First-principles data

Within r2SCAN shifted to the HSE06 gap, Cs<sub>2</sub>RbCmF<sub>6</sub> (Fm-3m) is found to have a static refractive index n(0) of 1.47, a high-frequency dielectric constant of 2.17, an index of refraction at 589 nm of 1.48, an Abbe's number of 81, a direct absorption onset at α = 1 μm⁻¹ of 7.48 eV and a computed onset–gap separation (E<sub>onset</sub> − E<sub>gap</sub>) of 1.96 eV.